DFT results

With rigid-ion Morse (force field), we obtain for Mg3Zn5O8 (Cm) a cell volume V (32 atoms) of 377.2 Å³.
With SevenNet-0 (machine-learned potential), we obtain for the lanthanum yttrium tantalum oxide LaYTa2O8 (C2) a unit cell volume of 320.8 Å³, a number of formula units Z of 2 and a volume per atom of 13.37 Å³.
With r2SCAN+rVV10, we obtain for the zirconium cobalt phosphide ZrCo2P2 (I4/mmm) a unit cell volume (10 atoms) of 125.7 Å³.
With r2SCAN+rVV10, we obtain for the tantalum tungsten vanadium selenide Ta2WVSe8 (P3m1) a cell volume V of 259.1 Å³ and a number of atoms in the cell of 12.
Calculations on C14 ZrMn2 with RPBE (remark: doubtful) yield a conventional cell volume of 178.0 Å³, a number of atoms in the cell of 12 and a volume per atom of 14.83 Å³.
Calculations on B1 In2 Sb3 (P-3m1) with r²SCAN yield a unit cell volume of 145.1 Å³ and a number of atoms in the cell of 6.
With r²SCAN, we obtain for NiPd4Zn (P4/mmm) a volume of the unit cell of 83.64 Å³ and a number of atoms in the cell of 6.
Calculations on Mg1 Se2 Te2 Zn3 (P3m1) with PET-MAD-S 1.6 (machine-learned potential) yield a volume of the unit cell of 213.3 Å³, a number of formula units Z of 1 and a volume per atom of 26.67 Å³.
With MACE-MPA-0 (machine-learned potential), we obtain for Sn2TiSiO8 (Cmm2) a unit cell volume of 259.5 Å³ and a number of atoms in the cell of 24.
With r2SCAN0, we obtain for Ca2MgSi2O7 (P-421m) a unit cell volume (24 atoms) of 301.2 Å³.
Calculations on AuAg4In (P2/m) with r²SCAN yield a unit cell volume of 108.2 Å³ and a number of formula units Z of 1.
Calculations on LiI (Fm-3m) with GGA-PBE yield a conventional cell volume of 217.8 Å³, a number of atoms in the cell of 8 and a volume per atom of 27.23 Å³.